Simulation summary

| Crystal | Symmetry | Case | Method | Remark | Result | observed |
|---|---|---|---|---|---|---|
| monoclinic In4AgCu3Te8 | Cm | - | DFT (r2SCAN) | - | ρ 5.885 g/cm³; nearest-neighbor distance averaged over all atoms 2.656 Å; unit-cell edge length a 12.55 Å; lattice constant b 8.963 Å; c-axis length 8.924 Å; lattice angle β of the conventional cell 90.01 ° | - |
| triclinic C13H12ClNO | P-1 | - | r2SCAN + SOC | - | energy separation of the spin-split valence bands 0.00 meV; α (VB spin splitting) 0.00 eV Å; CB spin splitting 0.00 meV; linear spin-splitting coefficient of the conduction band 0.00 eV Å | - |
| BaPt2Sb2 | P4/nmm | - | DFT (r2SCAN) | - | imaginary part of the interband dielectric function at 3 eV 8.3; imaginary part of the interband dielectric function at 5 eV 7.9 | - |
| La3Au4Zn4 | Immm | - | DFT (r2SCAN) | - | ρλ along the worst axis 26.6 ×10⁻¹⁶ Ω m² | - |
| tetragonal MnCoS2 | P-4m2 | - | r2SCAN+U+rVV10 and HSE06 | - | maximum TSM electromechanical coupling k² 5.9 %; maximum clamped-film piezoelectric constant e31,f 0.46 C/m²; largest energy harvesting figure of merit e31,f²/ε 2.8 GPa | - |
| alpha-mercury sulfide | - | - | M08-SO | - | theoretical lowest direct bandgap 4.309 eV | band gap 2.0 eV (α (cinnabar, hexagonal)) |
| triclinic Ga2CdZn3N2O4 | P1 | +0.75% strain applied along the [100] axis | DFT-PBEsol | - | directionally averaged hole effective mass (harmonic mean) 0.402 m_e; energy relative to the unstrained structure 0.396 meV atom⁻¹; uniaxial stress (+ tensile, − compressive) 1.489 GPa | - |
| trigonal Sn2Mg6Ge | P-3m1 | - | DFT (r2SCAN) | without LO-TO splitting | highest phonon wavenumber at q = 0 (without LO–TO splitting) 274 cm⁻¹ | - |